{"compound": "Ba2ZnSb2", "space_group": "Ibam", "method": "HSE", "calculated Eg (direct) [eV]": 0.99}
{"compound": "monoclinic K4Ge(P2S6)2", "space_group": "C2/c, #15", "system": "r2SCAN+rVV10 optimized structure", "method": "r²SCANh", "calculated Eg (direct) [eV]": 3.15}
{"compound": "tetragonal Zn2SiTe4", "space_group": "I-4, #82", "method": "HSEsol", "calculated Eg (direct) [eV]": 1.79, "calculated band gap with SOC [eV]": 1.28, "D_calc [g/cm³]": 5.55, "energy above the lowest-energy combination of other phases [meV per atom]": 18}
{"compound": "orthorhombic Cs2MgGeTe4", "space_group": "Fddd, #70", "method": "HSE", "calculated Eg (direct) [eV]": 1.66, "calculated band gap with SOC [eV]": 1.58}